Computed values

RbU3O9 (space group No. 65) by r²SCAN+U -> unit-cell volume (Z = 2) 468.3 Å³
MnFeAl2 (space group No. 123) by r²SCAN -> volume of the conventional unit cell (Z = 1) 53.44 Å³